Simulation summary

r²SCAN+rVV10 gives glassy Ge$_{15}$S$_{70}$Te$_{15}$ (remark: a learned potential made the glass) a vibrational entropy at 300 K of 4.14 k_B per atom and a zero-point energy of 38.6 meV/atom. r²SCAN+rVV10 predicts that amorphous Zr50Ta28Nb22 oxide (remark: a learned potential made the glass) has a vibrational entropy at 300 K of 2.32 k_B per atom and a zero-point energy of 70.5 meV/atom. r²SCAN gives glassy N$_{13}$Pd$_{21}$Zr$_{66}$ (remark: a learned potential made the glass) a vibrational entropy at 300 K of 4.16 k_B per atom and a zero-point energy of 33.5 meV/atom. r²SCAN+rVV10 gives amorphous Al39Sn32Zn29 oxide (remark: a learned potential made the glass) a vibrational entropy at 300 K of 2.18 k_B per atom and a zero-point energy of 74.9 meV/atom.